Within r2SCAN, orthorhombic Y3CP (Cmcm, #63) is found to have an E_coh of 5.62 eV per atom and a ρ of 4.87 g/cm^3.
Within PBEsol+SOC, tetragonal Ti2FePtCo2Al2 (P-4m2, #115) is found to have a magnetic moment per atom of 0.12 μB/atom.
Within r2SCAN+rVV10, C4H8Cl3MoO2 (P-1) is found to have an occupation n_2p per O atom of 4.4, a centroid of the occupied O 2p PDOS (E_VBM = 0) of -4.97 eV, an occupation n_3p per Cl atom of 5.4 and a centroid of the occupied Cl 3p PDOS (E_VBM = 0) of -2.82 eV.
monoclinic CrP2O6 (C2/c, #15) was studied in HSE06, where its magnitude of the largest Cr magnetic moment within atomic spheres equals 3.12 μ_B.
tetragonal Ti2Pt2Cu2InAl (P-4m2, #115) was studied in r2SCAN, where its CIELAB lightness equals 74, its CIELAB a* equals 2, its b* (CIELAB color) equals 7 and its CIELAB chroma C* equals 7.
monoclinic Cu2HgSiSeS3 (Cm, #8) was studied in r2SCAN, where its formation enthalpy equals -0.46 eV per atom.
Within r2SCAN, wurtzite-stannite Cu2ZnGeS4 (Pmn21) is found to have a nearest-neighbour bond length d(Ge–S) of 2.24 Å, a nearest-neighbour bond length d(Cu–S) of 2.28 Å and a nearest-neighbour bond length d(Zn–S) of 2.32 Å.
tetragonal Ti2Pt2InSb (I-42d, #122) was studied in r2SCAN+SOC (remark: The undoped crystal's own electrons and holes change the coefficient by 10 μV/K or more up to 10¹⁸ per cm³ at 600 K and up to 10¹⁹ at 900 K, and the second set's often at heavier doping and lower temperature too. Those values hang on the gap, and on giving electrons and holes the same relaxation time), where its thermopower S (undoped, T = 600 K) equals 37 uV/K and its thermopower S (undoped, T = 900 K) equals 71 uV/K.
Bi2GaSe4Cl (C2/m) was studied in r2SCAN+rVV10, where its occupation n_6s per Bi atom equals 1.9, its centroid of the occupied Bi 6s PDOS (E_VBM = 0) equals -10.00 eV, its occupation n_6p per Bi atom equals 2.2, its occupation n_4s per Ga atom equals 1.1, its centroid of the occupied Ga 4s PDOS (E_VBM = 0) equals -6.64 eV and its occupation n_4p per Ga atom equals 1.8.
The neutral Zr vacancy in tetragonal ZrSiO4 (I4_1/amd, #141) (Zr-rich regime) was studied in r2SCAN, where its energy of formation equals 19.92 eV.
Sc2HfCdC (P4/mmm) was studied in r2SCAN, where its mean density of states in a window of roughly ±0.2 eV centred on EF equals 0.452 states/eV per atom.
trigonal SnMo3S7Te (P3m1, #156) (+3% [1-100]/[0001] shear strain) was studied in r2SCAN+D3(BJ), where its energy relative to the unstrained structure equals 0.351 meV per atom and its tangential stress equals 0.251 GPa.